DFT results

formula	space group	system	functional	remark	result	experiment
KAgNpS3	No. 63	-	r2SCAN	-	EFG V_zz (K) 0.58 ×10²¹ V/m²; potassium electric field gradient (EFG) asymmetry parameter 0.26; absolute value of the nuclear quadrupole coupling constant of potassium 0.844 MHz; frequency of the uppermost K NQR line 0.427 MHz; EFG V_zz (Ag) -4.70 ×10²¹ V/m²; silver electric field gradient (EFG) asymmetry parameter 0.16	-
AuCuGa2Te4	No. 121	-	optB88-vdW	-	mean atomic volume 30.2 A^3/atom	-
SrGaNbO5	No. 15	-	r2SCAN	-	effective electron mass in the c direction 0.64 mₑ; effective mass of electrons normal to the (100) plane 1.9 mₑ; electron effective mass along the b axis 1.9 mₑ	-
Co2Pt7	No. 69	-	r2SCAN + SOC	-	spin-only saturation magnetization μ₀M_s 0.59 T	-
MgBi4O8	No. 2	point defect F_O (next to 3 Bi), 6.25% F	LDA	doubtful	net spin magnetisation per cell 0.466 μB; maximum local spin moment 0.056 μB	-
Sr4Zn3F14	No. 189	-	r2SCAN	-	valence-band hole effective mass within the ab plane 16 mₑ; effective mass of holes in the c direction 12 mₑ	-
Sr2Zn2P3	No. 2	point defect Pb_P (4-fold site), 1 in 12	HSE06	-	calculated largest energy gap near the Fermi level 0.450 eV; calculated electronic gap between occupied and empty levels 0.000 eV	-
NaLaTc2O8	No. 82	-	r2SCAN	-	absolute value of the nuclear quadrupole coupling constant of lanthanum 16.3 MHz; frequency of the uppermost La NQR line 3.49 MHz	-
SrAsS3	No. 14	-	r2SCAN+rVV10	-	effective mass of conduction electrons along a direction inclined 23° to the reciprocal lattice vector a* 0.80 mₑ; electron effective mass along the b axis 3.4 mₑ; m_e* (3° from [10−1]) 8.4 mₑ	-
Sr2Cu6As5	No. 139	(101) face, 12.4 Å film	PET-OMat-S (machine-learned potential)	doubtful: the cells may differ in a second way, such as a distortion that only some of them made, so their differences needn't come from the stated change	γ_surf 0.64 J/m²	-
MgHfPd4Zn2	No. 123	-	r2SCAN	-	elastic shear modulus 27.8 GPa; Young's modulus of elasticity 78.3 GPa; negative ratio of transverse to axial strain 0.41; mass density 10.2 g/cc; modulus of hydrostatic compression 145 GPa; universal anisotropy factor A_U 18	-
amorphous Al0.7Ti0.3O1.65 on Ge	-	-	r2SCAN with hybrid band edges	a learned potential made the glass; this method failed its lab check	electron injection barrier 2.019 eV; hole injection barrier 3.42 eV	-
LaTi2Ir2	I4/mmm	(001) surface, ending in half a plane of La over Ir	r2SCAN	-	work function φ 2.80 eV	-
Bi5Zr2O12	C2/m	-	r2SCAN+rVV10	the magnetic order is undecided	magnetic moment 0.05 μB/atom	-
Ca3Au9Si2	No. 58	-	r2SCAN	-	EFG V_zz (Si) 1.31 ×10²¹ V/m²	-
Ta5Si	No. 65	-	r2SCAN	-	worst-axis ρ_0λ 19.8 ×10⁻¹⁶ Ω m²	-
Rb3Mn2F7	No. 139	-	spin-polarised G0W0 from HSE06 (with r2SCAN+U's spin-orbit coupling added)	-	splitting between majority- and minority-spin CBMs (HSE06-based G0W0, SOC included) 0.00 eV; G0W0(HSE06) quasiparticle gap including SOC 7.55 eV; offset of the lowest unoccupied d level above the conduction band edge from HSE06-based G₀W₀ including spin-orbit coupling 2.32 eV	-
TlBaBiBr6	No. 163	-	r2SCAN+rVV10	-	bismuth 6s band centre (filled states only, valence band top at zero) -9.71 eV; occupation n_6p per Bi atom 2.0; occupation n_4p per Br atom 5.5; bromine 4p band centre (filled states only, valence band top at zero) -1.75 eV	-
amorphous Fe55Co34Ta11	-	-	r2SCAN	a learned potential made the glass; some cells are partly ordered	harmonic lattice specific heat C_V at 100 K 0.198 J/g·K; harmonic lattice specific heat C_V at 150 K 0.264 J/g·K; harmonic lattice specific heat C_V at 200 K 0.297 J/g·K; harmonic lattice specific heat C_V at 250 K 0.315 J/g·K; harmonic lattice specific heat C_V at 300 K 0.325 J/g·K; harmonic lattice specific heat C_V at 400 K 0.336 J/g·K	-
Mg2AgAlSe4	I-42m	+2.4% biaxial strain in the (001) plane, other dimensions held	r2SCAN	without LO-TO splitting	maximum zone-center phonon frequency (no LO-TO splitting) 336 cm⁻¹	-
ruthenium diantimonide (010) (Pnnm)/Ba2PdF6 (100) (Cmce)	-	-	r2SCAN+rVV10 with HSE06 band edges	-	valence-band offset (RuSb2 minus Ba2PdF6) 2.25 eV; conduction-band offset (RuSb2 minus Ba2PdF6) -1.26 eV	-
RuPt8	No. 139	(110) face, 5.9 Å film	GAM	-	density of electronic states g(E) within roughly 0.2 eV on either side of the Fermi level 1.763 states/eV per atom	-
CuInSiS4	No. 82	+1% biaxial strain in the (001) plane, other dimensions held	r2SCAN	-	ε_s 9.1	-
Sr2Sc2O5	No. 64	-	HSE06	-	magnetic moment 0.00 μB/atom	-
CaCu2S2	No. 164	-	r2SCAN	-	mean net atomic charge of Ca from Bader analysis 1.47 e; mean net atomic charge of Cu from Bader analysis 0.47 e; mean net atomic charge of S from Bader analysis -1.20 e	-
Ta4CuGe	No. 97	-	r2SCAN	-	electron-phonon resistivity at 300 K 42.0 μΩ·cm	-
F-43m GaP(110) on F-43m GaN(110)	-	-	r2SCAN+rVV10 with HSE06 band edges	-	valence-band offset (GaP minus GaN) 1.29 eV; conduction-band offset (GaP minus GaN) 0.50 eV	-
LaRu2As2	No. 139	-	r2SCAN	metallic, and in good metals electrons carry most of the heat	κ_el at 300 K from the Wiedemann–Franz relation 8.5 W m⁻¹ K⁻¹; ratio of bulk to shear moduli (K/G) 1.96; speed of longitudinal sound waves 4.65 km/s; sound velocity v_T (shear mode) 2.56 km/s; average elastic wave velocity v_m 2.86 km/s; Θ_D 318 K; theoretical minimum κ_L 0.76 W m⁻¹ K⁻¹	-
CsBr	-	(10-10) film, about 13 Å thick	N12	-	ionisation energy 4.42 eV	-
CoNiV2Sb4	No. 164	+0.75% biaxial strain in the (0001) plane	r2SCAN	doubtful: the average over energy may be far from the value at the Fermi level itself, and can even change the other way	density of electronic states g(E) within roughly 0.2 eV on either side of the Fermi level 0.751 states/eV per atom	-
Li5TcN4	Pmmn	-	r2SCAN	-	conduction-band effective mass 1.90 mₑ	-
uranium(VI) oxide (UO3)	No. 221	-	r2SCAN	-	elastic shear modulus 65.9 GPa; Young's modulus of elasticity 174 GPa; negative ratio of transverse to axial strain 0.32; mass density 6.69 g/cc; modulus of hydrostatic compression 162 GPa; universal anisotropy factor A_U 6.2	density = 6.69 g/cm³ (δ, cubic)